Simulation summary

| compound | space group | theory | conventional cell volume (Z = 1) [Å³] |
|---|---|---|---|
| triclinic Li₂BaPtCl₈ | No. 2 | r²SCAN+rVV10 | 286.8 |